DFT results

Sc$_2$Ti$_3$Ga$_4$ (P2$_1$/c) / r²SCAN (remark: metallic, and in good metals electrons carry most of the heat) / B/G 1.72 / longitudinal wave velocity 5.90 km/s / transverse elastic wave velocity v$_t$ 3.37 km/s / mean acoustic wave velocity 3.75 km/s / Debye temperature 427 K / minimum phonon thermal conductivity 1.0 W/(m·K)
AgGa(SO$_4$)$_2$ (C2/m) / r²SCAN / B/G 1.96 / longitudinal wave velocity 4.71 km/s / transverse elastic wave velocity v$_t$ 2.60 km/s / mean acoustic wave velocity 2.89 km/s / Debye temperature 373 K / minimum phonon thermal conductivity 1.0 W/(m·K)
La4RhPt3 (Pmm2) / r²SCAN (remark: metallic, and in good metals electrons carry most of the heat) / B/G 4.05 / longitudinal wave velocity 3.35 km/s / transverse elastic wave velocity v$_t$ 1.44 km/s / mean acoustic wave velocity 1.63 km/s / Debye temperature 166 K / minimum phonon thermal conductivity 0.41 W/(m·K)
MgPd3Ga2 (P4/mmm) / r²SCAN (remark: metallic, and in good metals electrons carry most of the heat) / B/G 3.32 / longitudinal wave velocity 4.50 km/s / transverse elastic wave velocity v$_t$ 2.08 km/s / mean acoustic wave velocity 2.35 km/s / Debye temperature 284 K / minimum phonon thermal conductivity 0.79 W/(m·K)